DFT results

Calculations on AgPdSbS3 in P212121 with r2SCAN meta-GGA yield a formation energy per atom of -0.33 eV atom⁻¹.